First-principles data

formula	symmetry	functional	result
Ba11Cd6Sb12	C2/m	r²SCAN+rVV10	elastic constant C44 22.8 GPa; elastic constant C55 19.8 GPa; elastic constant C66 26.1 GPa; elastic constant C15 3.7 GPa; elastic constant C25 0.5 GPa; elastic constant C35 -1.7 GPa
Na7Fe3O8	#2	r²SCAN+U	elastic constant C45 -1.4 GPa; elastic constant C46 -0.1 GPa; elastic constant C56 0.8 GPa
HfNbC	#31	DFT-r2SCAN	elastic constant C44 157 GPa; elastic constant C55 126 GPa; elastic constant C66 132 GPa
UP2O7	#1	r²SCAN+U	elastic constant C24 0.2 GPa; elastic constant C25 -4.2 GPa; elastic constant C26 2.2 GPa; elastic constant C34 0.4 GPa; elastic constant C35 1.1 GPa; elastic constant C36 0.0 GPa